First-principles data

gamma-BWO
functional: HSE06
unit cell volume: 508.3 Å³
number of atoms in the cell: 36

MgHfIr₄Zn₂ (space group P4/mmm)
functional: r²SCAN
unit cell volume: 117.8 Å³
number of formula units Z: 1

rock-salt barium selenide
functional: MACE-MPA-0+D3(BJ) (machine-learned potential)
unit cell volume: 287.5 Å³
number of formula units Z: 4

Na₂TiWN₄ (space group I4̄)
functional: MACE-MPA-0 (machine-learned potential)
unit cell volume (16 atoms): 240.5 Å³

Cd₂AgBiO₄ (space group Pmc2₁)
functional: PBEsol
unit cell volume (Z = 2): 257.1 Å³
volume per atom: 16.07 Å³

K₂AgAs (space group Cmcm)
functional: PBE
unit cell volume: 494.6 Å³
number of atoms in the cell: 16

CaY₂HfP₄ (space group P2/m)
functional: PET-OMAD-S (machine-learned potential)
unit cell volume (Z = 1): 167.7 Å³
volume per atom: 20.96 Å³

MnGeSe₄ (space group P2/m)
functional: rVV10
unit cell volume: 136.4 Å³
number of atoms in the cell: 6
volume per atom: 22.73 Å³

Y₇Mg₃H₈ (space group P4/mmm)
functional: r²SCAN
unit cell volume: 306.9 Å³
number of atoms in the cell: 18
volume per atom: 17.05 Å³

Sc₂Ir₅SiB₂ (space group P4/mbm)
functional: PBE
unit cell volume: 266.6 Å³
number of atoms in the cell: 20

AgNb₃O₈ (space group Cm)
functional: r²SCAN
unit cell volume: 348.7 Å³
number of atoms in the cell: 24
volume per atom: 14.53 Å³

CaPb3S2Se2 (space group R-3m)
functional: PBEsol
unit cell volume (hexagonal axes, 24 atoms): 632.2 Å³

germanium diselenide (space group P3₁21)
functional: HSE06
unit cell volume: 248.3 Å³
number of atoms in the cell: 9
volume per atom: 27.59 Å³

SrCaSn₃O₈ (space group Cm)
functional: MACE-MPA-0+D3(BJ) (machine-learned potential)
unit cell volume (26 atoms): 379.2 Å³

CoMo3 (space group Immm)
functional: SevenNet-l3i5 (machine-learned potential)
unit cell volume: 117.4 Å³
number of atoms in the cell: 8
volume per atom: 14.68 Å³

MgZnGaS₃Cl (space group P2₁/c)
functional: HSE06
unit cell volume: 632.2 Å³
number of formula units Z: 4
volume per atom: 22.58 Å³

Cs5CuP2 (space group P63/mmc)
functional: r2SCAN+rVV10
unit cell volume (Z = 2): 613.3 Å³
volume per atom: 38.33 Å³

PbCd₂Te₃ (space group P3m1)
functional: PBEsol
unit cell volume: 452.7 Å³
number of formula units Z: 2

K2CrIr3P4 (space group C222)
functional: r²SCAN
unit cell volume: 407.8 Å³
number of formula units Z: 2

La5B2O2N4 (space group C2/m)
functional: PBEsol
unit cell volume (26 atoms): 384.3 Å³

YbCuAs (space group P-62m)
functional: r²SCAN
unit cell volume: 164.3 Å³
number of formula units Z: 3

KMg₂Cd₂P₃ (space group R3̄m)
functional: SCAN+rVV10
unit cell volume (hexagonal axes, 24 atoms): 559.8 Å³
volume per atom: 23.33 Å³

TaNbPt (space group P4/nmm)
functional: LAK
unit cell volume (6 atoms): 107.3 Å³
volume per atom: 17.88 Å³

Zn₄SeTe₃ (space group Pmm2)
functional: r²SCAN
unit cell volume (8 atoms): 216.3 Å³